First-principles data

r²SCAN+rVV10 run on Sn(100) bonded to baddeleyite-structured HfO₂(1̄11) (remark: this method failed a lab check: a work of adhesion's change between two substrates) finished: work of separation = 0.620 J/m², work of adhesion (at most twice the metal's surface energy) = 0.620 J/m², contact angle = 87.5 degrees
r²SCAN+rVV10 run on C2/c Li3TaO4(001) on Fm-3m SrF2(110) finished: work of separation = 0.92 J/m², shortest distance across = 1.93 Å, interface dipole = 1.67 eV
r²SCAN+rVV10 run on P63/mmc V2GaC(0001) on P3121 Te(10-10) (remark: this method failed a lab check: work of separation) finished: work of separation = 3.27 J/m²
r²SCAN+rVV10 run on BaTiO₃(100) (P4mm) on top of PbBi₂S₄(001) (Pnma) finished: work of separation = 0.958 J/m², shortest distance across = 2.51 Å, interface dipole = -0.229 eV
r²SCAN+rVV10 run on RuIn₃(100) (P4₂/mnm) on top of BiVO₄(010) (C2/c) finished: work of separation = 0.905 J/m², shortest distance across = 2.10 Å, interface dipole = -0.945 eV
r²SCAN+rVV10 run on Immm V3B4(110) on F-43m BeTe(110) (remark: this method failed a lab check: work of separation) finished: work of separation = 1.24 J/m²
r²SCAN+rVV10 run on BaZrO₃(110) (Pm3̄m) on top of PbTiO₃(100) (P4mm) finished: work of separation = 2.04 J/m², shortest distance across = 1.84 Å, interface dipole = 0.328 eV
r²SCAN+rVV10 run on Cr(110) (Im3̄m) on top of CdS(110) (F4̄3m) (remark: this method failed a lab check: work of separation) finished: work of separation = 2.20 J/m²
r²SCAN+rVV10 run on I4/mmm Mn2Au(110) on Fm-3m Al(111) finished: work of separation = 2.92 J/m², shortest distance across = 2.67 Å, contact potential = 0.453 eV
r²SCAN+rVV10 run on P-3m1 Li2CeN2(0001) on R-3m B6As(0001) finished: work of separation = 0.74 J/m², shortest distance across = 2.43 Å, interface dipole = -1.95 eV
r²SCAN+rVV10 run on P4/mmm Sr2Nb5O9(001) on Pnma NiSi(001) finished: work of separation = 1.54 J/m², shortest distance across = 1.77 Å, contact potential = -1.70 eV
r²SCAN+rVV10 run on K₂PdCl₄(100) (P4/mmm) on top of InP(111)B (F4̄3m), lattice match 2 finished: work of separation = 0.347 J/m², shortest distance across = 2.67 Å, interface dipole = -1.43 eV